First-principles data

| compound | space group | case | method | remark | result |
|---|---|---|---|---|---|
| Li3Cr2(PO4)2F2 | P-1 | - | r²SCAN+U | - | E$_{f}$ -2.61 eV atom⁻¹ |
| CaSr$_{2}$Cl$_{6}$ | C2/m, monoclinic | - | r2SCAN | - | lowest photon energy hν with α ≥ 10 μm⁻¹ 6.452 eV; power reflection coefficient at 589 nm 7.575 %; n(589 nm) 1.760; absorption index k at 589 nm 0.000; n(193 nm) 2.374; absorption index k at 193 nm 0.133 |
| Zr3NiAu2Zn3 | P-62m | - | r2SCAN | - | shear modulus 39.6 GPa; elastic modulus (E) 108 GPa; transverse contraction ratio 0.37; density ρ 9.82 g/cm^3; bulk modulus −V(∂P/∂V) 138 GPa; A^U 3.2 |
| RhV | Pm$\bar{3}$m, cubic | - | PBEsol | doubtful: the cell is unstable against strain in DFT | elastic stiffness coefficient c$_{11}$ 156.6 GPa; elastic stiffness coefficient c$_{12}$ 266.3 GPa; elastic stiffness coefficient c$_{44}$ 97.31 GPa |
| tetragonal HfO$_{2}$(101)/orthorhombic AlInN$_{2}$(010) [wurtzite (10-10)] stack, fit 2 | - | - | r²SCAN+rVV10 | - | work per unit area to separate the interface into two free surfaces 1.61 J/m²; shortest interfacial contact distance 2.14 angstrom; interface dipole potential 0.749 eV |
| Ga$_{2}$Rh$_{4}$FeY (001) surface | P4/mmm, tetragonal | top layer half a layer of YGa, then 2 Rh | r2SCAN | - | outward relaxation of surface Y atoms relative to the slab center -0.13 angstrom; outward relaxation of surface Ga atoms relative to the slab center -0.53 angstrom |
| Si(111) covered by PtGe$_{2}$ | - | - | r²SCAN with HSE06 band edges | - | Φ$_{Bn}$ 0.76 eV; Φ$_{Bp}$ 0.36 eV |
| Nb$_{2}$TiC$_{3}$ | C2/m, monoclinic | - | r2SCAN | - | shear modulus 212.2 GPa; elastic modulus (E) 514 GPa |
| Hf3Si2 on Si(111), with segregated Se | - | - | r2SCAN | - | interfacial energy per unit area (γ$_{int}$) 0.81 J/m² |
| Dy4RhIn | F-43m | - | r2SCAN | - | elastic constant C$_{11}$ 112 GPa; elastic constant C$_{12}$ 44.3 GPa; elastic constant C$_{44}$ 33.8 GPa |
| Sr2CoRhO5 | Cmc21 | - | r²SCAN+U | - | ΔE$_{hull}$ 59 meV per atom; density ρ 5.99 g/cm^3 |
| arsenic pentaselenide (As$_{2}$Se$_{5}$) | Fdd2, orthorhombic | - | r2SCAN | signs depend on the cell's orientation | frequency-doubling coefficient d$_{32}$ 29.8 pm/V; frequency-doubling coefficient d$_{31}$ -26.3 pm/V; frequency-doubling coefficient d$_{33}$ -13.1 pm/V |
| α-manganese arsenide | - | - | r2SCAN | - | most intense Raman peak 155 cm⁻¹ |
| Cr$_{2}$FeRbO$_{8}$ | Pnma, orthorhombic | - | r²SCAN+U shifted to the HSE06 gap | - | photon energy hν at the 1 per micron onset of direct absorption 3.39 eV; computed optical absorption onset relative to E$_{g}$ 0.07 eV; photon energy hν at the 10 per micron onset of direct absorption 3.52 eV; direct optical absorption coefficient α at λ = 589 nm 0.00 per μm; photovoltaic efficiency limit of a 0.5 μm film from direct optical transitions 1.7 % |
| CuCaF$_{5}$ | P$\bar{1}$, triclinic | - | PBEsol | not the ground state | length of lattice vector a 5.437 angstrom; unit-cell parameter b 5.461 angstrom; c-axis lattice parameter 7.655 angstrom |
| silicon monotelluride (SiTe) | Cmc2$_{1}$, orthorhombic | - | r²SCAN+rVV10 | - | length of lattice vector a 3.843 angstrom; unit-cell parameter b 14.71 angstrom; c-axis lattice parameter 4.066 angstrom; density ρ 4.498 g/cm^3; avg. NN distance r$_{NN}$ 2.454 angstrom; min. NN distance for Si 2.368 angstrom |